Computed values

[r2SCAN+rVV10] tetragonal lanthanum tin selenide LaSnSe in P4/nmm, tetragonal: density of states at the Fermi level = 0.51 per eV per atom
[r2SCAN] AuGe in Pmma, no spin: volumetric mass density = 10.92 g/cc, crystal binding energy relative to isolated atoms = 3.57 eV per atom, electronic DOS g(E_F) = 0.274 per eV per atom
[HSE06+D3] ammonium chloride phase III: isotropic modulus of rigidity = 14.8 GPa, Young's modulus (isotropic average) = 37.5 GPa, polycrystalline Poisson's ratio ν = 0.267, second-order elastic constant C11 = 48.8 GPa, second-order elastic constant C12 = 15.7 GPa, second-order elastic constant C13 = 15.7 GPa
[r2SCAN] hexagonal perovskite Ba5Ta4O15: electron polaron level depth (E_CBM − ε_pol) = 0.87 eV, self-trapping energy of the electron polaron = 0.19 eV